Computed values

When BaAl$_2$O$_3$(TeO$_3$) [P$\bar{1}$, #2] is calculated with r2SCAN meta-GGA, the crystal density is 5.02 g/cm³, the ΔE vs. competing phases is 68 meV per atom and the cohesion energy is 5.49 eV atom⁻¹.

We ran r2SCAN+rVV10 on Ti$_{0.85}$Bi$_{0.1}$W$_{0.05}$O$_2$ glass (remark: a learned potential made the glass) and found that its volumetric mass density is 4.83 g/cm³.